Calculations on hcp Dy with DFT-r2SCAN yield a cell volume of 64.80 Å³ and a number of atoms in the cell of 2. With DFT-PBE, we obtain for BaAl$_2$TiO$_6$ in P4/mmm a cell volume of 105.5 Å³ and a number of formula units Z of 1. Calculations on Ge$_9$Te in Cmc2$_1$ with rev-vdW-DF2 yield a cell volume of 1006 Å³, a number of atoms in the cell of 40 and a volume per atom of 25.16 Å³. Calculations on Tl$_2$PdCl$_4$ in P4/mmm with DFT-PBE yield a cell volume (Z = 1) of 226.3 Å³. With DFT-PBEsol, we obtain for Rb$_2$LaSbTe$_3$S in Pm a cell volume of 287.1 Å³ and a number of atoms in the cell of 8. With SevenNet-0 (machine-learned potential), we obtain for CuAu-ordered InGaP$_2$ a cell volume of 93.96 Å³, a number of formula units Z of 1 and a volume per atom of 23.49 Å³. Calculations on K$_2$PbCeBr$_8$ in P2/m with r2SCAN+rVV10 yield a cell volume (Z = 1) of 451.2 Å³ and a volume per atom of 37.60 Å³. Calculations on ZrRuSi in P$\bar{6}$2m with DFT-PBEsol yield a cell volume (Z = 3) of 140.2 Å³. With DFT-r2SCAN, we obtain for TiW$_{15}$Ru$_{48}$ in Fmm2 a cell volume (Z = 4) of 3597 Å³ and a volume per atom of 14.05 Å³. Calculations on Sc$_2$BC$_2$ in I4/mmm with SevenNet-0 (machine-learned potential) yield a cell volume (Z = 2) of 118.9 Å³ and a volume per atom of 11.89 Å³. Calculations on Au$_3$InSb in P3m1 with SevenNet-l3i5 (machine-learned potential) yield a cell volume of 114.1 Å³ and a number of atoms in the cell of 5. Calculations on rh-In$_2$O$_3$ with r2SCAN+D3(BJ) yield a cell volume (hexagonal axes) of 379.7 Å³, a number of formula units Z of 6 and a volume per atom of 12.66 Å³.